| Compound | Symmetry | Functional | Remark | Result |
|---|---|---|---|---|
| TlPb2Ta3O10 | P4/mmm | a calculation of effective masses (r2SCAN on HSE06's structure, without spin-orbit coupling) | or more | heaviest principal electron mass 50 m₀ |
| V3OBr6 | C2/m | r2SCAN+rVV10 | or more | heaviest principal electron mass 50 m₀; hole effective mass in the heaviest direction 50 m₀ |
| Mn2I3Br | P3m1 | r2SCAN+rVV10 | or more | heaviest principal electron mass 50 m₀; hole effective mass in the heaviest direction 50 m₀ |